DFT results

According to PET-OMAD-S (machine-learned potential), Ca₂AuN (space group R3m, No. 160) has a cell volume (hexagonal axes) of 233.3 Å³ and a number of formula units Z of 3.
At the r²SCAN+rVV10 level, the Pt-Ni-Al-Co compound Pt$_{4}$NiAlCo$_{4}$ (space group Cmmm, #65) shows a cell volume (Z = 2) of 258.8 Å³.
At the PET-OMat-S (machine-learned potential) level, Pt3IrAl4 (space group R3) shows a cell volume (hexagonal axes, Z = 3) of 351.7 Å³.
According to DFT-PBEsol, the cobalt nickel germanide CoNiGe$_{2}$ (space group P4/mmm, #123) has a cell volume (Z = 1) of 48.80 Å³.
According to r²SCAN+rVV10, the cadmium beryllium telluride Cd$_{3}$BeTe$_{4}$ (space group I$\bar{4}$2m, #121) has a cell volume of 500.0 Å³, a number of atoms in the cell of 16 and a volume per atom of 31.25 Å³.
According to rVV10, C$_{10}$H$_{6}$F$_{2}$N$_{4}$ (space group P$\bar{1}$, #2) has a cell volume (Z = 2) of 443.6 Å³.
According to DFT-r2SCAN, Ni7Ge (space group P-6m2) (remark: doubtful) has a cell volume (8 atoms) of 86.53 Å³.
At the DFT-HSE06 level, the Ir-In-Sn compound Ir$_{2}$InSn (space group P4/mmm, #123) shows a cell volume of 66.92 Å³ and a number of atoms in the cell of 4.
According to DFT-r2SCAN, the Ru-Co-Al compound Ru$_{2}$CoAl$_{4}$ (space group R$\bar{3}$m, #166) has a cell volume (hexagonal axes, 21 atoms) of 296.5 Å³ and a volume per atom of 14.12 Å³.
At the DFT-PBEsol level, VSi (space group P213) shows a cell volume (Z = 4) of 103.4 Å³.
According to DFT-r2SCAN, the La-Rh compound LaRh (space group P6$_{3}$/mmc, #194) has a cell volume of 239.2 Å³ and a number of atoms in the cell of 8.
At the Stillinger-Weber (force field) level, the cadmium mercury zinc telluride CdHg$_{2}$ZnTe$_{4}$ (space group Amm2, #38) shows a cell volume of 517.7 Å³ and a number of formula units Z of 2.
According to SevenNet-l3i5 (machine-learned potential), ordered Hf$_{0.25}$Zr$_{0.75}$O$_{2}$ (space group P1, #1) has a cell volume (12 atoms) of 145.2 Å³ and a volume per atom of 12.10 Å³.
According to r²SCAN+rVV10, Hf$_{3}$P$_{2}$S$_{3}$ (space group P3m1, #156) has a cell volume of 1308 Å³, a number of formula units Z of 8 and a volume per atom of 20.43 Å³.
According to HSE06+D3, WNCl$_{3}$ (space group P$\bar{1}$, #2) has a cell volume (20 atoms) of 481.6 Å³ and a volume per atom of 24.08 Å³.
At the PET-OMat-S+D3(BJ) (machine-learned potential) level, skippenite (Bi2Se2Te) (space group R-3m) shows a cell volume (hexagonal axes, Z = 3) of 452.3 Å³.